DFT results

At the r2SCAN+rVV10 level, LuOH (R-3m) shows a unit cell volume (hexagonal axes) of 207.9 Å³ and a number of formula units Z of 6.